Computed values

TaMnSr₂O₆ (P2₁/c)
functional: r²SCAN+U
shortest Mn–O distance: 1.93 Å
shortest Ta–O distance: 1.97 Å
shortest Sr–O distance: 2.55 Å

Mn3AsN (I4/mcm)
functional: r2SCAN
formation energy per atom: -0.5 eV atom⁻¹

Mo₃Ti₃C₄ (P3m1)
functional: PBEsol
formation energy per atom: -0.3 eV atom⁻¹

PbZn3TeSe3 (Pm)
functional: LDA
formation energy per atom: -0.4 eV atom⁻¹

Cs₂FeCrC₆N₆ (Fm-3m)
functional: r2SCAN
hull distance: 43 meV per atom
crystal binding energy relative to isolated atoms: 5.51 eV atom⁻¹
theoretical density: 3.38 g cm⁻³

a-Ge₃₃.₃₃O₆₆.₆₇, interstitial Na atom
functional: HSE06
remark: this method failed its lab check; a learned potential made the glass; only 2 of 6 sites gave a value
CTL standard deviation across sites, (+1/0), relative to E_VBM: 0.28 eV

Ir₅MoTi₄ (P4/mmm)
functional: r2SCAN
N(E_F) including spin-orbit coupling: 0.82 per eV per atom

Au₄Pt (I4/m), biaxially strained by -0.75% in the (100) plane
functional: PBEsol
volume per atom: 17 A^3/atom

Ti₇SiN₈ (Fm-3m)
functional: PBEsol
formation energy per atom: -1.7 eV atom⁻¹

SnHf₂ (Pnma), neutral Hf-site vacancy, hafnium chemical potential at its upper limit
functional: r2SCAN
E_form: 1.8 eV

Sn₄SrSe₅ (Immm), -2% uniaxial strain parallel to [010]
functional: r2SCAN
maximum distance from Sr to its first-shell neighbors: 3.112 Å
⟨ε_⊥⟩: 0.185 %

K2Pt(OH)6 (P-3)
functional: r²SCAN+rVV10
χ (monolayer): 1.41 eV
monolayer thickness between outermost atomic centers: 3.76 Å
monolayer strain on release from the crystal: -0.6 %
d_interlayer (bulk): 4.53 Å
minimum interatomic separation between neighbouring layers: 1.86 Å

Co₂NpGe₂ (I4/mmm)
functional: LDA
density of electronic states g(E) within roughly 0.2 eV on either side of the Fermi level: 2.116 states/eV per atom
spin polarisation of the electronic states near the Fermi level: 72.62 %
maximum local spin moment: 3.281 μ_B

4H-carborundum (P6₃mc), silicon divacancy
functional: HSE06
remark: v_Si–v_Si(-3) can rearrange into a lower defect; the host may rearrange around v_Si–v_Si(-3); v_Si can rearrange into a lower defect
binding energy of the complex (positive means attraction) for V(Si)′′ + V(Si)′ → (V(Si)–V(Si))′′′: -0.84 eV

InAgGeSe₄ (I-4)
functional: r²SCAN+rVV10 and r²SCAN
α_e: 0.328
polaron binding energy for electrons: 7.5 meV
effective mass of the electron polaron: 0.15 m_0
Fröhlich α (holes): 0.841
polaronic binding energy of a hole: 19 meV
averaged LO-phonon energy E_LO: 23 meV

BiAs₃S₂Te₄ (R3m)
functional: r²SCAN+D3(BJ)
lowest ω_opt(Γ) (< 0 if imaginary): -89.54 cm-1

cerium oxyselenide (Ce₂O₂Se) (P-3m1)
functional: r2SCAN
largest on-site spin moment (sphere-integrated): 0.90 μ_B

Ta₂SrBaO₇ (Immm), CB electrons
functional: HSE06 + spin-orbit coupling
Seebeck coefficient S at T = 600 K and doping concentration 1e+18 cm⁻³: -559 μV/K
Seebeck coefficient S at T = 600 K and doping concentration 1e+19 cm⁻³: -361 μV/K
Seebeck coefficient S at T = 600 K and doping concentration 1e+20 cm⁻³: -174 μV/K
Seebeck coefficient S at T = 600 K and doping concentration 1e+21 cm⁻³: -40 μV/K

Li₃CmBi₂ (P-3m1)
functional: r2SCAN
volume per atom: 23 A^3/atom

Ni₁₅Fe₂Ca₂ (R-3m)
functional: r²SCAN + spin-orbit coupling
κ (magnetic hardness): 0.81
theoretical limit of the magnetic energy product (BH)_max: 107 kJ/m³
spin part of the magnetisation: 0.73 T

CoMg₁₄CaO₁₆ (P4/mmm)
functional: r²SCAN+U
average on-site force constant of Ca: 296 N/m
average on-site force constant of Mg: 178 N/m
average on-site force constant of Co: 194 N/m
average on-site force constant of O: 189 N/m

PtFe₃P₈ (P2/m)
functional: r2SCAN
electronic density of states at the Fermi level N(E_F): 0.14 per eV per atom

Al₃AgAs₂Te₂ (P-4m2), Te-on-Al antisite defect, Wyckoff position 2f (0.5, 0.5, 0.28)
functional: r²SCAN+rVV10 with HSE06 band edges
trap level E_t − E_v (0/+): 0.38 eV
trap depth E_c − E_t (0/+): 1.15 eV
trap level E_t − E_v (-/0): 0.44 eV
trap depth E_c − E_t (-/0): 1.09 eV
trap level E_t − E_v (2-/-): 1.29 eV
trap depth E_c − E_t (2-/-): 0.24 eV

SrRuO3 (I4/mcm), Si substituting for O (6-fold site), 1 in 24
functional: r2SCAN
substitutional energy: 6.3 eV

Cr₂GeTe₆ (P-31m)
functional: r²SCAN+rVV10
bare plasma frequency ω_pl: 2.46 eV
√⟨v_F²⟩: 3.57 ×10⁵ m/s
λ × ρ_0: 31.3 ×10⁻¹⁶ Ω m²
minimum plasma energy ħω_p: 2.42 eV
ω_p,max: 2.49 eV
product of bulk resistivity and mean free path (ρ_0λ) along the optimal axis: 30.3 ×10⁻¹⁶ Ω m²

Mn₂ScB₆ (Immm), ferromagnetic (110) planes stacked antiferromagnetically
functional: r2SCAN
volume per atom: 9 A^3/atom

ordered Sn₁.₅Si₁.₅N₄ (C2), substitutional Ga impurity at the Si site (site 2 of 2), 1 of 6 replaced
functional: LDA
computed largest spacing between adjacent energy levels near the Fermi level: 1.226 eV
computed E_gap (HOMO-LUMO): 0.000 eV

InZrHf₄ (C2/m)
functional: r2SCAN
N(E_F) including spin-orbit coupling: 1.04 per eV per atom

InPSe2S2 (P1)
functional: r²SCAN+rVV10
maximum phonon frequency: 555 cm-1
highest LO phonon frequency at Γ: 552 cm-1
DOS-weighted average phonon frequency ω_av: 213 cm-1
equivalent Debye temperature for the first phonon frequency moment: 408 K
largest phonon band gap: 83 cm-1
zero-point energy: 39.6 meV per atom

half-Heusler BiCuMg
functional: PBEsol + spin-orbit coupling
ħω_ph at 50% of cumulative ρ(77 K): 8.6 meV

VGaMn₃Se₈ (R3m)
functional: r2SCAN
remark: without LO-TO splitting
highest optical phonon frequency at Γ: 269 cm-1

Ni₃Mg₂Si (R-3m)
functional: HSE06
volume per atom: 13 A^3/atom